Computed values

| Crystal | Space group | Functional | Remark | net magnetization [μB/atom] |
|---|---|---|---|---|
| CuGa₂O₁₂Se₄ | P2₁/c, #14 | r2SCAN+U+rVV10 | the magnetic order is undecided | 0.00 |
| Ag₂AmKTe₄ | I4mm, #107 | r2SCAN+rVV10 | - | 0.84 |